[DFT-r2SCAN] hafnium cobalt germanide Hf2CoGe (Amm2): shortest Co–Ge distance = 2.51 Å, shortest Hf–Co distance = 2.64 Å